DFT results

- MoSi₂(001)/Si(110) contact with Sb dopant atoms on interfacial Si sites, 1.59×10¹⁴ cm⁻²: HSE06 (remark: the contact is strongly strained; an idealized interface; the same calculation in r2SCAN failed its lab check) ΔE vs. main interface site (Si site, Si interior) 1.10 eV, energy change on moving the impurity from the main interface site to a substitutional site in the second atomic layer of Si 0.18 eV, energy difference ΔE for Si-site substitution in the first Si atomic layer, measured from the main interface site 0.00 eV, relative energy (Si site in bulk-like MoSi₂ vs. main interface site) 1.75 eV
- TiN(001) contact to Si(001) with sulfur substituted for silicon at the interface, 1.35×10¹⁴ cm⁻²: r2SCAN (remark: a lone dopant may differ; an idealized interface; this method failed its lab check) ΔE vs. main interface site (Si site, Si interior) 3.21 eV, energy at the substitutional site in the seventh Si atomic layer relative to the main interface site 3.13 eV, ΔE (substituting for Si in Si atomic layer 3, relative to the main interface site) 1.88 eV, energy difference ΔE for Si-site substitution in the first Si atomic layer, measured from the main interface site 0.00 eV
- As in place of Si at the interface of SiO2 on 4H-SiC(0001), 1.74×10¹⁴ per cm²: HSE06 (remark: energies inside the oxide are probably several eV too high; an idealized interface; this method failed its lab check) energy difference between the impurity substituting for Si in the 4H-SiC bulk region and the impurity at the main interface site (bulk minus interface) -0.02 eV, E_rel (X_Si, layer 3 of 4H-SiC) vs. main interface site 0.00 eV, relative energy (Si site in bulk-like SiO₂ vs. main interface site) 3.08 eV
- Se in place of As at the interface of AlAs on GaAs(001), 1.56×10¹⁴ per cm²: r2SCAN relative energy (As site in bulk-like GaAs vs. main interface site) 0.07 eV, E(As site, 7th GaAs atomic layer) − E(main interface site) 0.08 eV, relative energy (substituting for As in atomic layer 3 of GaAs, vs. main interface site) 0.10 eV, relative energy E_rel at the arsenic site in the 1st atomic plane of GaAs (main interface site taken as zero) 0.02 eV, E(As site, 2nd AlAs atomic layer) − E(main interface site) 0.00 eV, relative energy (As site in bulk-like AlAs vs. main interface site) -0.04 eV
- Sc in place of Ni at the interface of NiSi2(001) on Si(001), 1.69×10¹⁴ per cm²: HSE06 (remark: another sort of site lies lower; a lone dopant may differ; an idealized interface; the same calculation in r2SCAN failed its lab check) energy difference between the Ni-substitutional interface site and the main interface site (former minus latter) 0.00 eV, ΔE (interface interstitial minus main interface site) -0.87 eV, relative energy (Ni site in bulk-like NiSi₂ vs. main interface site) 1.95 eV
- Er_Ti substitutional defect at the Si₀.₅Ge₀.₅(001)/C49-TiSi₂(010) interface, 1.62×10¹⁴ cm⁻²: r2SCAN (remark: an idealized interface; this method failed its lab check) energy of an interstitial in bulk Si₀.₅Ge₀.₅ relative to the main interface site 4.04 eV, ΔE(X_Ti, layer 2 of C49-TiSi₂), referenced to the main interface site 0.00 eV, substitutional impurity energy on the Ti site in bulk C49-TiSi₂, relative to the main interface site 1.23 eV
- Cl in an interfacial interstitial site of the Si₀.₅Ge₀.₅/Ge(001) heterostructure, 1.55×10¹⁴ cm⁻²: HSE06 (remark: the alloy is an ordered stand-in) E_rel of an interstitial in bulk Ge vs. the main interface site 0.21 eV, ΔE (interface interstitial minus main interface site) 0.00 eV, energy of an interstitial in bulk Si₀.₅Ge₀.₅ relative to the main interface site -0.01 eV
- ScSi(010)/Si(001) contact with C dopant atoms on interfacial Si sites, 1.69×10¹⁴ cm⁻²: r2SCAN (remark: another sort of site lies lower; a lone dopant may differ; an idealized interface; this method failed its lab check) energy of an interstitial in bulk ScSi relative to the main interface site 0.12 eV, relative energy (Si site in bulk-like ScSi vs. main interface site) 1.30 eV